r2SCAN+U gives a neutral O vacancy in LiCaMg4Cr4Si5O20(AsO4) [I-4c2] a change in net magnetic moment per vacancy of 0.00 μ_B. r2SCAN predicts that a neutral N vacancy defect in PtTh$_{2}$N$_{2}$ [P$\bar{3}$m1] has a change in net magnetic moment per vacancy of 0.00 μ_B. r2SCAN gives a neutral N vacancy defect in Ti$_{7}$MoN$_{8}$ [Amm2] a change in net magnetic moment per vacancy of 0.00 μ_B. r2SCAN+rVV10 predicts that a neutral Se vacancy defect in LiSr$_{3}$AlSb$_{2}$Se$_{2}$ [R3m] has a change in net magnetic moment per vacancy of 0.00 μ_B. r2SCAN predicts that a neutral Al vacancy defect in AlNbN$_{2}$ [P6$_{3}$/mmc] has a change in net magnetic moment per vacancy of 0.00 μ_B. r2SCAN gives a neutral N vacancy defect in Y$_{5}$Zr$_{3}$N$_{8}$ [R$\bar{3}$m] a change in net magnetic moment per vacancy of 0.00 μ_B.